Computed values

When CaCd$_3$O$_4$ (space group Cmmm, No. 65) is calculated with DFT-PBEsol, the volume of the conventional unit cell (16 atoms) is 210.3 Å³.
When Zn$_2$Ti$_3$O$_8$ (space group R32, No. 155) is calculated with r2SCANh, the volume of the conventional unit cell (hexagonal axes) is 433.3 Å³ and the number of formula units Z is 3.